DFT results

formula	symmetry	functional	result
trigonal TiVRu	P3m1	r2SCAN	volume of the conventional unit cell (Z = 2) 85.26 Å³
rhombohedral TcBr3	R-3c	r2SCAN+rVV10	volume of the conventional unit cell (hexagonal axes) 587.3 Å³; number of atoms in the cell 24; volume per atom 24.47 Å³
tetragonal Hf2Si	I4/mcm	r2SCAN	volume of the conventional unit cell 222.4 Å³; number of formula units Z 4
monoclinic Zr6ScGa2N3	C2/m	r2SCAN+rVV10	volume of the conventional unit cell (24 atoms) 397.9 Å³
La4FeAg	C2/c	r2SCAN	volume of the conventional unit cell (24 atoms) 725.5 Å³
orthorhombic SbTe2I	Pmma	WC	volume of the conventional unit cell (Z = 2) 280.6 Å³
rhombohedral NbCrC2	R-3m	r2SCAN	volume of the conventional unit cell (hexagonal axes) 122.3 Å³; number of atoms in the cell 12
r-TiAl2	-	EAM (force field)	volume of the conventional unit cell 398.5 Å³; number of atoms in the cell 24